Mn$_2$NiAgAl$_4$ [Pmmm] | DFT (LDA) (remark: another spin order may be lower) | net magnetic moment: 4.29 μB per formula unit
Pd3Co3GeSi2 [P-6] | RPBE (remark: another spin order may be lower) | net magnetic moment: 2.13 μB per formula unit
MoInO4 [Cmmm] | PBEsol+SOC | net magnetic moment: 0.99 μB per formula unit
Mn$_2$RhGe [P4/mmm] | hybrid DFT (HSE06) (remark: other calculations of this phase find no net moment) | net magnetic moment: 8.26 μB per formula unit
AlP [P6cc] | DFT (r2SCAN) | net magnetic moment: 0.00 μB per formula unit
Ti3Pd2AuBN2 [P2/m] | DFT (r2SCAN) | net magnetic moment: 0.00 μB per formula unit
PbBr$_4$ [P2$_1$/c] | r2SCAN+rVV10 | net magnetic moment: 0.00 μB per formula unit
Ba$_3$Y$_4$O$_9$ [R-3c] | DFT (r2SCAN) | net magnetic moment: 0.00 μB per formula unit
Nb$_2$Mn$_3$Si [P6$_3$/mmc] | DFT-PBEsol (remark: other calculations of this phase find no net moment) | net magnetic moment: 2.63 μB per formula unit
LiBe$_4$ [I4/m] | DFT (r2SCAN) | net magnetic moment: 0.00 μB per formula unit
RbRhF5 [Imma] | DFT (r2SCAN) | net magnetic moment: 0.00 μB per formula unit
Cs$_2$Li$_3$TlO$_4$ [Ibam] | DFT (r2SCAN) | net magnetic moment: 0.00 μB per formula unit
CoSe [P-3m1] | DFT (r2SCAN) | net magnetic moment: 0.00 μB per formula unit
ScTa2CN2 [R-3m] | DFT (r2SCAN) | net magnetic moment: 0.00 μB per formula unit
Sr$_2$ScOsO$_6$ [Cmc2$_1$] | DFT (r2SCAN) | net magnetic moment: 0.00 μB per formula unit
FeCo3Pt4Ni6 [Pm] | DFT (r2SCAN) (remark: another spin order may be lower) | net magnetic moment: 14.27 μB per formula unit
BaSrAu$_2$Sb$_2$ [P-6m2] | r2SCAN+rVV10 | net magnetic moment: 0.00 μB per formula unit
Mn3Nb6O11 [P-3m1] | r2SCAN+U | net magnetic moment: 0.00 μB per formula unit
FePtPdMn [I-4m2] | DFT (LDA) | net magnetic moment: 0.47 μB per formula unit
TlInAs$_4$P$_{10}$ [Pnma] | DFT (r2SCAN) | net magnetic moment: 0.00 μB per formula unit
gamma-Ag$_3$SI | r2SCAN+rVV10 | net magnetic moment: 0.00 μB per formula unit
CaCu$_2$MnO$_6$ [C2/m] | r2SCAN+U | net magnetic moment: 0.00 μB per formula unit
Al$_3$O$_4$F [Cc] | DFT (r2SCAN) | net magnetic moment: 0.00 μB per formula unit
NbCoB [Pnma] | DFT (r2SCAN) (remark: the magnetic order is undecided) | net magnetic moment: 0.4 μB per formula unit
BaRhBiO$_6$ [P312] | DFT (r2SCAN) (remark: another spin order may be lower) | net magnetic moment: 2.00 μB per formula unit
Ag2FeCuAs2O8 [P-4] | DFT (r2SCAN) (remark: another spin order may be lower) | net magnetic moment: 5.00 μB per formula unit
CsH2AsO4 [Fdd2] | DFT (r2SCAN) | net magnetic moment: 0.00 μB per formula unit
Li$_2$Pd$_3$As$_2$O$_{12}$ [P-1] | DFT (r2SCAN) | net magnetic moment: 0.00 μB per formula unit
SrThTe$_2$ [P6$_3$/mmc] | HSEsol | net magnetic moment: 0.00 μB per formula unit
SmNi2P2 [Fmmm] | WC | net magnetic moment: 0.00 μB per formula unit
AgCu$_2$SbS$_4$ [I-42m] | DFT (r2SCAN) | net magnetic moment: 0.00 μB per formula unit
AuNi$_6$Al [P4/mmm] | DFT-PBEsol (remark: another spin order may be lower) | net magnetic moment: 1.93 μB per formula unit